Computed values

TlFe2Se2 in Cmcm by r²SCAN => nearest neighbours (Fe–Se) 2.49 Å, nearest neighbours (Tl–Se) 3.31 Å
scheelite-type WBaO4, p-type carriers by r²SCAN+SOC (remark: The holes are so heavy that they may hop rather than move in bands, which the calculation assumes) => Seebeck coefficient at 900 K (doping 1e+18 per cm³) 869 μV/K, Seebeck coefficient at 900 K (doping 1e+19 per cm³) 671 μV/K, Seebeck coefficient at 900 K (doping 1e+20 per cm³) 472 μV/K, Seebeck coefficient at 900 K (doping 1e+21 per cm³) 274 μV/K